First-principles data

Nb7SrO9 in P4/mmm | DFT (r2SCAN) | volume of the unit cell (17 atoms): 216.2 Å³